1. rhombohedral BiLaTe2 (R-3m): r2SCAN+rVV10 volume of the unit cell (hexagonal axes, 12 atoms) 451.1 Å³
2. tetragonal CeGeO (I4/mmm): r2SCAN volume of the unit cell 234.5 Å³, number of atoms in the cell 12
3. ScIn2AlN4 (R-3m): r2SCAN volume of the unit cell (hexagonal axes) 270.8 Å³, number of atoms in the cell 24
4. CsICl2 (R-3m): r2SCAN+rVV10 volume of the unit cell (hexagonal axes) 411.4 Å³, number of formula units Z 3
5. monoclinic EuP5O14 (P2_1/c): r2SCAN volume of the unit cell 1018 Å³, number of formula units Z 4, volume per atom 12.73 Å³
6. monoclinic NiCs2IClBr2 (Pm): HSE06 volume of the unit cell 305.5 Å³, number of atoms in the cell 7
7. Cu2F5 (C2/c): r2SCAN+rVV10 volume of the unit cell (Z = 4) 303.8 Å³, volume per atom 10.85 Å³
8. Na2ZnHf2Se6 (C2/m): r2SCAN+rVV10 volume of the unit cell (22 atoms) 527.3 Å³
9. tetragonal Au4MgP2 (P4_2/mnm): r2SCAN volume of the unit cell (Z = 2) 261.9 Å³, volume per atom 18.71 Å³
10. orthorhombic calcium zirconium oxide (Cmcm): rigid-ion Morse (force field) volume of the unit cell (Z = 8) 527.3 Å³
11. tetragonal FeRb2F4 (I4/mmm): r2SCAN+U volume of the unit cell 243.3 Å³, number of formula units Z 2, volume per atom 17.38 Å³
12. monoclinic CoPt (C2/m): PBE volume of the unit cell (Z = 4) 108.0 Å³
13. rhombohedral Pt3Ca4 (R-3m): r2SCAN volume of the unit cell (hexagonal axes, 21 atoms) 499.1 Å³
14. InAlB2P4 (Pm): GAM volume of the unit cell 135.9 Å³, number of formula units Z 1
15. tetragonal CdHgTe2 (P-4m2): Stillinger-Weber (force field) volume of the unit cell 135.4 Å³, number of formula units Z 1
16. zircon-type ScAsO4 (I41/amd): r2SCAN volume of the unit cell (Z = 4) 276.7 Å³, volume per atom 11.53 Å³
17. orthorhombic AlGaInP3 (Imm2): PBE volume of the unit cell 272.6 Å³, number of formula units Z 2
18. tetragonal Zn4Rh5Si (P4/mmm): SevenNet-0 (machine-learned potential) volume of the unit cell 136.9 Å³, number of atoms in the cell 10
19. orthorhombic Zr2CaBaO6 (Amm2): SCAN volume of the unit cell 289.0 Å³, number of formula units Z 2, volume per atom 14.45 Å³
20. tetragonal Ga4MnCo3Ca8As4O12 (P-42m): r2SCAN volume of the unit cell 442.9 Å³, number of atoms in the cell 32
21. NaSc4P4 (I4/mmm): r2SCAN volume of the unit cell 382.5 Å³, number of atoms in the cell 18
22. CuBS2 (P21/c): r2SCAN volume of the unit cell 237.0 Å³, number of formula units Z 4
23. orthorhombic Sc6C2O (Pnnm): r2SCAN volume of the unit cell 295.2 Å³, number of formula units Z 2, volume per atom 16.40 Å³
24. monoclinic C6H4BrNO (P2_1/c): MACE-MPA-0+D3(BJ) (machine-learned potential) volume of the unit cell (52 atoms) 650.2 Å³
25. orthorhombic FeAgSr2O5 (Ima2): r2SCAN+U volume of the unit cell (Z = 4) 522.7 Å³, volume per atom 14.52 Å³
26. SrCaAlTaO6 (F-43m): LDA volume of the unit cell 447.2 Å³, number of formula units Z 4, volume per atom 11.18 Å³
27. cubic RuHfTe (F-43m): r2SCAN (remark: doubtful: two programs disagree under PBEsol) volume of the unit cell 244.8 Å³, number of atoms in the cell 12, volume per atom 20.40 Å³
28. monoclinic InPd2Y4Ge4 (C2/m): r2SCAN volume of the unit cell 457.8 Å³, number of formula units Z 2, volume per atom 20.81 Å³
29. monoclinic NiBi2S5 (P2_1): r2SCAN+rVV10 volume of the unit cell 732.2 Å³, number of atoms in the cell 32
30. Zr2AlP (Pmn21): PBEsol volume of the unit cell 140.3 Å³, number of formula units Z 2
31. cubic ZnFeZr2 (Fm-3m): r2SCAN volume of the unit cell (16 atoms) 283.0 Å³, volume per atom 17.69 Å³
32. AgWF7 (R3): r2SCAN+rVV10 volume of the unit cell (hexagonal axes, Z = 3) 331.8 Å³